crystal  space group  system  functional  remark  result
TiAl(101)/polar orthorhombic hafnia-type ZrO2(110)  -  -  r2SCAN+rVV10 with HSE06 band edges  -  Schottky barrier height for electrons 1.38 eV
LiBePO4  R3  -  r2SCAN  -  d_NN(P–O) 1.53 Å; d_NN(Be–O) 1.61 Å; d_NN(Li–O) 1.90 Å
HfZr3Pd12  P4/mmm, no. 123  -  r2SCAN  -  imaginary part of the dielectric constant due to interband transitions at 3 eV 20; imaginary part of the dielectric constant due to interband transitions at 5 eV 8.1
KTlCaCl4  I4mm  -  r2SCAN+rVV10 shifted to the HSE06 gap  -  RI at 589 nm (polarization ⊥ c) 1.74; refractive index n_c at 589 nm 1.78
B7AsP6  P3m1, no. 156  interstitial hydrogen atom (H_i)  r2SCAN, against HSE06's band edges  -  donor transition level below the conduction band minimum 1.03 eV; acceptor ionisation energy (E_A − E_V) 0.39 eV; energy separation between the deepest defect level and the nearest band edge 0.39 eV; ΔE_form(H_i, q = +1) at the VBM 2.99 eV
TeSe2  R-3m, no. 166  -  HSE06 with spin–orbit coupling  -  undoped electrical conductivity over relaxation time at 300 K 0.016 ×10¹⁸ per Ω m s; undoped electrical conductivity over relaxation time at 600 K 0.44 ×10¹⁸ per Ω m s; undoped electrical conductivity over relaxation time at 900 K 1.6 ×10¹⁸ per Ω m s
Na4RhO4  I4/m  -  r2SCAN  -  calculated density 3.63 g/cc; signed distance to the hull of all other phases (positive above) 18 meV atom⁻¹; cohesive energy of the solid 3.72 eV/atom
aluminum diboride (AlB2)  P6/mmm, no. 191  -  r2SCAN  -  energy below which phonons contribute half of the electrical resistivity at 77 K 27 meV
tetragonal Ruddlesden–Popper Ca3Mn2O7  -  -  r2SCAN+U and PBEsol+U  -  frequency of the highest polar LO mode 805 cm⁻¹
Ta2NbSi6  C222, no. 21  -  r2SCAN  -  E_form -0.49 eV/atom
YbBr2  Pbca  at 300 K  r2SCAN+rVV10  -  lattice contribution to the thermal conductivity parallel to a 1.1 W/m·K; κ_L,b 0.68 W/m·K; phonon thermal conductivity parallel to c 1.0 W/m·K
Rb2VCl3F  Immm, no. 71  +0.8% axial strain in the [001] direction  r2SCAN  not the ground state  min. optical phonon freq. at Γ (imag. as negative) 47.70 cm⁻¹
Li8Bi2PdO10  C2/m  (20-5) surface, ending in Li8Bi2PdO10 over Li8Bi2PdO10  r2SCAN  -  E_surf 1.13 J/m2
Hf2ON2  P1, no. 1  -  r2SCAN  -  convex hull distance ΔE_hull 0.0 meV atom⁻¹; cohesive energy of the solid 7.50 eV/atom; calculated density 10.49 g/cc; formation energy per atom including spin-orbit coupling -2.465 eV/atom
Fr2PbF8  C2/m, no. 12  -  r2SCAN  -  theoretical smallest valence-to-conduction band separation at the same k-point 3.07 eV; theoretical energy gap including spin-orbit interaction 2.95 eV; theoretical SOC-corrected minimum direct gap 2.95 eV
Mg2SeS  R-3m, no. 166  -  r2SCAN  -  electron polaron coupling constant α 1.27; binding energy of the electron polaron 57 meV; polaron effective mass m*_p (electron) 0.42 m_e; valence-band Fröhlich constant 2.08; E_b (hole polaron) 95 meV; m_pol (holes) 1.3 m_e
Sc3IrIn3Sn2  P-62m, no. 189  -  r2SCAN  -  reflectance (λ = 450 nm) 54 %; reflectance (λ = 550 nm) 48 %; reflectance (λ = 633 nm) 47 %; reflectance (λ = 650 nm) 48 %
Ba3Ga2Sn4  C2/m, no. 12  -  r2SCAN  -  theoretical band-gap energy 0.00 eV
Bi3Sb2Te2  C2/m, no. 12  -  r2SCAN+rVV10  -  stiffness coefficient c46 8.2 GPa
HfCo4Ir  F-43m  -  r2SCAN  -  hafnium site moment -0.26 μ_B; cobalt site moment 1.87 μ_B; iridium site moment 0.64 μ_B
Ta2CoAl4  Cm  -  r2SCAN  -  volume 15.3 A^3/atom
IrAu2Zn8  Immm, no. 71  -  r2SCAN  -  L* value 80; CIE 1976 a* coordinate 2; CIE b* 1; metric chroma C*_ab 2
Y2Mn3Ge5  Ibam, no. 72  -  r2SCAN  -  mean atoms-in-molecules (AIM) basin volume for Y 15.8 Å3; mean atoms-in-molecules (AIM) basin volume for Mn 13.7 Å3; mean atoms-in-molecules (AIM) basin volume for Ge 21.0 Å3
Sr2Pd5Cu2Bi  P4/mbm  -  r2SCAN  -  Cu quadrupolar coupling constant C_Q (absolute value) 32.5 MHz; max. NQR freq. (Cu) 16.8 MHz; principal component of the electric field gradient at the bismuth site 31.8 ×10²¹ V/m²; EFG asymmetry parameter η at the Bi site 0.00; Bi quadrupolar coupling constant C_Q (absolute value) 324 MHz; max. NQR freq. (Bi) 54.1 MHz